With r2SCAN meta-GGA, we obtain for Cs2TiGe3O9 (P6_3/m, No. 176) (remark: without LO-TO splitting) a highest zone-center phonon frequency of 954 cm⁻¹.